DFT results

* CaMnFeGe2 in I-4m2: r²SCAN magnetic moment 0.00 μB/atom
* Co3GaC (cobalt gallium carbide) in Pm-3m, neutral V_Co, Co-rich: r²SCAN formation energy 0.97 eV
* LiK2BiF6 (lithium potassium bismuth fluoride) in R-3: r²SCAN computed smallest direct gap 5.490 eV
* Ca3Al2S5Se in R3: LDA computed smallest direct gap 2.052 eV